SrMgO4 (C2), biaxially strained by +1.5% in the (100) plane by RS-DDH => onset of strong absorption (10 per μm) 6.581 eV, reflectance at 589 nm 6.361 %, refractive index at 589 nm 1.675, extinction coefficient at 589 nm 0.000, refractive index at 193 nm 2.068, extinction coefficient at 193 nm 0.026
GaBiTe2 (R-3m) by LDA => onset of strong absorption (10 per μm) 0.683 eV, reflectance at 589 nm 77.56 %, refractive index at 589 nm 3.153, extinction coefficient at 589 nm 6.242, refractive index at 193 nm 1.603, extinction coefficient at 193 nm 1.928
ZrSeTe (I212121), +1% [010] uniaxial strain, lateral dimensions fixed by M06-2X => onset of strong absorption (10 per μm) 4.255 eV, reflectance at 589 nm 15.87 %, refractive index at 589 nm 2.324, extinction coefficient at 589 nm 0.000, refractive index at 193 nm 2.162, extinction coefficient at 193 nm 1.650
orthorhombic Cu2ZnSiSe4 by rVV10 => onset of strong absorption (10 per μm) 1.915 eV, reflectance at 589 nm 32.84 %, refractive index at 589 nm 3.565, extinction coefficient at 589 nm 0.626, refractive index at 193 nm 1.959, extinction coefficient at 193 nm 2.002
Ag2GaAsSe4 (I-4) by PBEsol => onset of strong absorption (10 per μm) 1.237 eV, reflectance at 589 nm 41.44 %, refractive index at 589 nm 3.490, extinction coefficient at 589 nm 1.917, refractive index at 193 nm 1.720, extinction coefficient at 193 nm 2.017
Ca2CdAsSb (Cmc21) by HSE06 => onset of strong absorption (10 per μm) 2.116 eV, reflectance at 589 nm 34.94 %, refractive index at 589 nm 3.834, extinction coefficient at 589 nm 0.455, refractive index at 193 nm 1.163, extinction coefficient at 193 nm 1.889
Ti4Co3IrBi4 (P-43m) by TASK => onset of strong absorption (10 per μm) 1.831 eV, reflectance at 589 nm 58.28 %, refractive index at 589 nm 6.510, extinction coefficient at 589 nm 2.451, refractive index at 193 nm 1.634, extinction coefficient at 193 nm 2.264
SbInO3 (Cm) by HSE06 => onset of strong absorption (10 per μm) 5.061 eV, reflectance at 589 nm 10.47 %, refractive index at 589 nm 1.957, extinction coefficient at 589 nm 0.000, refractive index at 193 nm 2.314, extinction coefficient at 193 nm 0.707